Task: estimate the DFT (r2SCAN) result for Ti5AlSb3 (P6_3/mcm, hexagonal).
Answer: cell volume V 322.2 Å³ and number of atoms in the cell 18

Task: estimate the DFT-PBEsol result for ZnMg2S3 (P3m1, trigonal).
Answer: conventional cell volume (6 atoms) 128.4 Å³

Q: What does DFT-PBEsol give for AlB2-type ZrB2 (P6/mmm)?
A: The volume of the conventional unit cell is 30.23 Å³ and the number of atoms in the cell is 3.

Task: estimate the DFT-PBEsol result for Lu2NiRu (Fm-3m, cubic).
Answer: cell volume 279.2 Å³, number of atoms in the cell 16 and volume per atom 17.45 Å³

Task: estimate the r2SCAN+rVV10 result for Bi2PdHfO6 (Pmna).
Answer: unit-cell volume (Z = 2) 269.8 Å³ and volume per atom 13.49 Å³

Q: What does DFT (LDA) give for FeF2 (C2/m) (remark: not the ground state)?
A: The unit cell volume (Z = 6) is 200.0 Å³.

Task: estimate the DFT (r2SCAN) result for Ti3CrN4 (Pm-3m, cubic).
Answer: cell volume 74.74 Å³ and number of formula units Z 1

Task: estimate the SevenNet-l3i5 (machine-learned potential) result for Ag4SiGeSeS5 (Cm, monoclinic).
Answer: cell volume V (24 atoms) 557.2 Å³

Q: What does DFT-PBE give for Pd2PbGe (Pmn2_1, orthorhombic)?
A: The unit-cell volume is 156.8 Å³, the number of formula units Z is 2 and the volume per atom is 19.60 Å³.

Task: estimate the DFT (r2SCAN) result for Sc5Co4Pd6Al4Sb (I-4, tetragonal).
Answer: volume of the conventional unit cell 619.6 Å³ and number of atoms in the cell 40

Q: What does PET-OMAD-S (machine-learned potential) give for LuAuGe (P6_3mc, hexagonal)?
A: The volume of the unit cell is 116.9 Å³ and the number of atoms in the cell is 6.

Task: estimate the DFT (r2SCAN) result for Zr2CoAs (P2_1/m, monoclinic).
Answer: volume of the unit cell 141.8 Å³ and number of formula units Z 2

Q: What does DFT-PBEsol give for CsCl-type CaTl (Pm-3m, cubic)?
A: The cell volume is 55.89 Å³ and the number of atoms in the cell is 2.

Q: What does r2SCAN+D3(BJ) give for C16H4F6P2Te2 (P-1, triclinic)?
A: The cell volume V is 401.5 Å³ and the number of atoms in the cell is 30.

Task: estimate the MACE-MPA-0+D3(BJ) (machine-learned potential) result for PbGa2O4 (Fd-3m, cubic).
Answer: cell volume V 722.9 Å³, number of atoms in the cell 56 and volume per atom 12.91 Å³

Q: What does DFT-PBE give for CdHgSTe (Pmm2)?
A: The conventional cell volume (8 atoms) is 249.6 Å³ and the volume per atom is 31.20 Å³.

Q: What does DFT-PBEsol give for MgYPdCu (F-43m, cubic)?
A: The cell volume (Z = 4) is 290.9 Å³ and the volume per atom is 18.18 Å³.

Q: What does MACE-MPA-0 (machine-learned potential) give for AgAlMn2O6 (P4/mmm)?
A: The volume of the conventional unit cell is 105.7 Å³ and the number of atoms in the cell is 10.

Task: estimate the DFT (r2SCAN) result for La2MgSnO6 (P21/c).
Answer: unit cell volume (Z = 2) 259.6 Å³ and volume per atom 12.98 Å³

Q: What does DFT-PBE give for BaHfO2S (P4mm, tetragonal)?
A: The cell volume is 100.6 Å³, the number of atoms in the cell is 5 and the volume per atom is 20.12 Å³.

Q: What does PBE+D3(BJ) give for WMoSe3Te (Imm2, orthorhombic)?
A: The unit cell volume is 502.4 Å³ and the number of formula units Z is 4.

Task: estimate the DFT (r2SCAN) result for BaGeF (R-3m, rhombohedral).
Answer: cell volume (hexagonal axes) 431.6 Å³, number of atoms in the cell 18 and volume per atom 23.98 Å³

Task: estimate the SCAN+rVV10 result for CsKF2 (R-3m, rhombohedral).
Answer: unit cell volume (hexagonal axes) 264.9 Å³ and number of formula units Z 3

Task: estimate the DFT (r2SCAN) result for BaSrCu2Si2 (P-3m1, trigonal).
Answer: unit cell volume 143.0 Å³ and number of atoms in the cell 6

Q: What does PET-OMat-S (machine-learned potential) give for HfZrLiCuSn4 (Pmm2, orthorhombic)?
A: The unit-cell volume (Z = 1) is 164.0 Å³.

Q: What does r2SCAN+U give for pseudobrookite Fe2TiO5?
A: The volume of the conventional unit cell (Z = 4) is 366.7 Å³.

Task: estimate the DFT (r2SCAN) result for MgLaRhSi2 (F222, orthorhombic).
Answer: unit cell volume (Z = 4) 377.2 Å³

Q: What does DFT (r2SCAN) give for Nd2PdPb (P2_1/m, monoclinic)?
A: The conventional cell volume (Z = 6) is 680.2 Å³ and the volume per atom is 28.34 Å³.

Q: What does r2SCAN+rVV10 give for CsCu2In9 (P6/mmm, hexagonal)?
A: The unit cell volume is 305.9 Å³ and the number of atoms in the cell is 12.

Task: estimate the GAM result for Ba3PdO4 (I4/mmm, tetragonal).
Answer: cell volume V 309.1 Å³, number of formula units Z 2 and volume per atom 19.32 Å³

Q: What does DFT (r2SCAN) give for Mg2Zr4CN (P-3m1, trigonal)?
A: The volume of the conventional unit cell (8 atoms) is 149.3 Å³.

Task: estimate the PET-MAD-S 1.6 (machine-learned potential) result for rock-salt TiN (Fm-3m, cubic).
Answer: conventional cell volume 76.32 Å³, number of atoms in the cell 8 and volume per atom 9.540 Å³